Task: estimate the r2SCAN result for tin-119 Mössbauer spectra of CuSn2SeS3 in R-3m.
Answer: mean isomer shift δ with respect to CaSnO3 or SnO2 2.13 mm/s